First-principles data

a cubic potassium chloride (100)/chalcopyrite CaGeN2 (100) heterostructure was studied in r2SCAN+rVV10 with HSE06 band edges, where its barrier height for holes going from the film to the substrate equals -3.02 eV and its barrier height for electrons going from the substrate to the film equals -0.437 eV. hafnium niobium germanide (Hf3Nb2Ge3) (P63/mcm) was studied in DFT (r2SCAN), where its elastic shear modulus equals 71.8 GPa, its E-modulus equals 187 GPa, its transverse contraction ratio equals 0.30, its mass per unit volume equals 10.8 g cm⁻³, its modulus of hydrostatic compression equals 157 GPa and its universal anisotropy index (5G_V/G_R + K_V/K_R − 6) equals 0.73. Within PET-OMat-S (machine-learned potential), a (100) slab of cerium osmium silicide (CeOsSi3) (I4mm) (d_slab = 6.2 Å) is found to have a surface energy of 1.39 J/m2. Within DFT (r2SCAN), YSc2ZrAs4 (P2/m) is found to have a mean interband ε″ (800–2500 nm) of 7.1. Within DFT (r2SCAN), lanthanum yttrium germanide (La2YGe2) (P4/mbm) is found to have a PDOS(E_F) of lanthanum 5d orbitals per eV per atom of La of 0.18, a PDOS(E_F) of lanthanum 4f orbitals per eV per atom of La of 0.051, a PDOS(E_F) of yttrium 4d orbitals per eV per atom of Y of 0.37, a PDOS(E_F) of germanium 4s orbitals per eV per atom of Ge of 0.002 and a PDOS(E_F) of germanium 4p orbitals per eV per atom of Ge of 0.19. Within DFT (r2SCAN), beta-aluminum titanate (Cmcm) is found to have a calculated E_g (direct) of 3.716 eV. Within DFT (r2SCAN), the Ca-Ir-In-Sn compound CaIr4In2Sn4 (I-42m) is found to have a ρλ product along the least favorable axis of 806 ×10⁻¹⁶ Ω m². Within r2SCAN+SOC, holes in Tl3V5O14 (P31m) is found to have a (PF/τ)_max (300 K) of 17 ×10¹⁰ W/(m K² s), a (PF/τ)_max (600 K) of 24 ×10¹⁰ W/(m K² s) and a (PF/τ)_max (900 K) of 27 ×10¹⁰ W/(m K² s).